Formula & Space group & Method & Result \\
\hline
CdAs2 & Pna21 & r2SCAN+rVV10 & unit cell volume (12 atoms) 324.5 Å³; volume per atom 27.04 Å³ \\
Sc5Ag4Si & P4/mmm & PET-OMat-S (machine-learned potential) & unit cell volume (Z = 1) 198.2 Å³ \\
Ti₈C₆SbAs & P2/m & r2SCAN & unit cell volume 195.7 Å³; number of atoms in the cell 16; volume per atom 12.23 Å³ \\
manganese aluminum carbide (Mn₂AlC₂) & Cmmm & PBE & unit cell volume 90.80 Å³; number of formula units Z 2; volume per atom 9.080 Å³ \\
barium calcium oxide (Ba₄CaO₅) & I4/m & SevenNet-l3i5 (machine-learned potential) & unit cell volume (20 atoms) 410.5 Å³ \\
A15 Mo₃Al & - & PBEsol & unit cell volume (Z = 2) 119.3 Å³ \\
ScGa2Al4P7 & Imm2 & r2SCAN & unit cell volume (Z = 2) 593.2 Å³ \\
La-Rh-In compound La₂Rh₂In₃ & C2/m & r2SCAN & unit cell volume (Z = 2) 328.3 Å³ \\
Sc4Rh7Si6 & Im-3m & r2SCAN & unit cell volume (34 atoms) 512.4 Å³; volume per atom 15.07 Å³ \\
Si₅GeN₈ & R3̄m & PBEsol & unit cell volume (hexagonal axes) 360.1 Å³; number of formula units Z 3; volume per atom 8.573 Å³ \\
Ti-Cu compound TiCu₂ & P6/mmm & EAM (force field) & unit cell volume 42.07 Å³; number of atoms in the cell 3 \\
TlPbLaF6 & P-6 & r2SCAN & unit cell volume 145.8 Å³; number of atoms in the cell 9; volume per atom 16.20 Å³ \\